First-principles data

Task: estimate the r²SCAN result for MgCd₃Se₄ [R3m].
Answer: cell volume V (hexagonal axes) 676.8 Å³ and number of atoms in the cell 24

Q: What does PBEsol give for MgZrAuAg [F4̄3m]?
A: The unit-cell volume (Z = 4) is 293.6 Å³.

Q: What does PET-MAD-S 1.6 (machine-learned potential) give for MgSiN₂ [P6̄m2]?
A: The conventional cell volume is 53.55 Å³ and the number of atoms in the cell is 4.

Task: estimate the PBEsol result for Nb₂MoRu [Fm3̄m].
Answer: unit cell volume (16 atoms) 253.3 Å³ and volume per atom 15.83 Å³

Task: estimate the r²SCAN result for V₆IrSb [Pm3̄].
Answer: unit cell volume 113.3 Å³ and number of formula units Z 1

Task: estimate the HSEsol result for TaMoVCrC₂ [P4mm].
Answer: unit-cell volume 66.34 Å³, number of formula units Z 1 and volume per atom 11.06 Å³

Task: estimate the HSEsol result for TlMg₃Cd₄Zn₈Se₁₆ [P4̄2m].
Answer: unit cell volume (Z = 2) 1608 Å³

Q: What does r2SCAN+D3(BJ) give for BiSbSSeTe [Pm]?
A: The unit-cell volume (Z = 2) is 296.0 Å³.

Q: What does r2SCAN+D4 give for SbSI₃Cl₆ [R3̄m]?
A: The unit cell volume (hexagonal axes, 66 atoms) is 2132 Å³ and the volume per atom is 32.30 Å³.

Task: estimate the EAM (force field) result for Fe₃Co₂Ni [Cmmm] (remark: doubtful: it relaxed to a cell whose proportions differ from the given one's by over 8%).
Answer: cell volume (12 atoms) 137.1 Å³

Q: What does PBE give for matlockite-type LaOCl?
A: The conventional cell volume (6 atoms) is 119.4 Å³.

Q: What does HSE06 give for Rb₂GeCl₃Br [Fmm2]?
A: The volume of the conventional unit cell is 938.3 Å³ and the number of formula units Z is 4.

Q: What does PET-OMat-S (machine-learned potential) give for SnSi₂ [P3m1]?
A: The unit cell volume (12 atoms) is 300.6 Å³ and the volume per atom is 25.05 Å³.

Task: estimate the LDA result for B1 CdO.
Answer: unit-cell volume 101.7 Å³ and number of formula units Z 4

Task: estimate the PBEsol+D3 result for Mg [I4/mmm].
Answer: volume of the unit cell 44.09 Å³, number of atoms in the cell 2 and volume per atom 22.04 Å³

Q: What does PET-OMAD-S+D3(BJ) (machine-learned potential) give for SnSi₃O₈ [C2/m]?
A: The volume of the conventional unit cell is 209.3 Å³ and the number of formula units Z is 2.

Task: estimate the r2SCAN+U result for LiMnFeO4 [P4122].
Answer: unit-cell volume 282.0 Å³ and number of atoms in the cell 28

Task: estimate the vdW-DF3-opt2 result for α-B₆O.
Answer: unit cell volume (hexagonal axes, Z = 6) 307.0 Å³

Q: What does PBE give for CsHg₄As₃ [P4/mmm] (remark: doubtful)?
A: The cell volume V is 235.1 Å³ and the number of formula units Z is 1.

Task: estimate the PBEsol result for Al₂Ga₄As₃Sb₃ [P3m1].
Answer: unit cell volume 307.6 Å³ and number of atoms in the cell 12

Task: estimate the r2SCAN+D3(BJ)-ATM result for Mg₃Hf₂ZrIr₃Al₃ [Imm2].
Answer: unit cell volume 389.6 Å³ and number of formula units Z 2

Task: estimate the r2SCAN0 result for Ba₃Hf₂O₇ [I4/mmm].
Answer: cell volume V 375.6 Å³ and number of formula units Z 2

Task: estimate the PET-OMat-S (machine-learned potential) result for Cr₂NbMoN₄ [P3m1].
Answer: cell volume V 75.60 Å³ and number of formula units Z 1

Task: estimate the r²SCAN result for Mn6AlGe [P4/mmm].
Answer: unit cell volume (Z = 1) 111.9 Å³

Q: What does MACE-MPA-0 (machine-learned potential) give for PtNiAl₂ [P2₁]?
A: The conventional cell volume is 109.1 Å³, the number of formula units Z is 2 and the volume per atom is 13.64 Å³.

Task: estimate the r²SCAN result for Mn₃FeRh₂As₃ [Amm2].
Answer: unit cell volume 266.6 Å³ and number of formula units Z 2

Q: What does r²SCAN give for Lu₂RuCF₂ [Immm]?
A: The volume of the unit cell is 169.2 Å³ and the number of formula units Z is 2.

Q: What does LDA give for Li₃PS₂O₂ [Fmm2] (remark: doubtful: it relaxed to a cell whose proportions differ from the given one's by over 8%)?
A: The unit cell volume is 417.7 Å³, the number of formula units Z is 4 and the volume per atom is 13.05 Å³.

Task: estimate the MS2 result for RbScSSe [R3m].
Answer: unit cell volume (hexagonal axes) 311.0 Å³ and number of formula units Z 3

Task: estimate the PET-OMAD-S (machine-learned potential) result for Cs2PtC2 [P-3m1].
Answer: cell volume 140.1 Å³ and number of formula units Z 1

Q: What does r²SCAN give for La₁₂Ni₆O₂₅ [C222]?
A: The unit cell volume (Z = 2) is 1140 Å³ and the volume per atom is 13.25 Å³.

Q: What does rVV10 give for Ni₂CuTeS₅ [Cm]?
A: The volume of the conventional unit cell is 317.7 Å³, the number of formula units Z is 2 and the volume per atom is 17.65 Å³.